Simulation summary

NiPd4Zn3 in P4/mmm was studied in r2SCAN, where its ε$_{1}$ at 633 nm equals -5.3 and its dielectric loss factor ε″ at 633 nm wavelength equals 19.